- ZrTa5C6 [C2/m]: DFT (r2SCAN) shear modulus 223 GPa, E-modulus 543 GPa
- Pd14AgSb [P4/mmm]: DFT (r2SCAN) shear modulus 42 GPa, E-modulus 118 GPa
- intermetallic Mn3Ir [P63/mmc, hexagonal]: DFT (r2SCAN) shear modulus 56 GPa
- tungsten molybdenum sulfide (W3MoS8) [P-6m2, hexagonal]: r2SCAN+rVV10 shear modulus 42.2 GPa, E-modulus 103 GPa, Poisson ratio 0.21, theoretical density 6.91 g/cm3, bulk modulus 40.8 GPa, universal anisotropy index A^U 6.1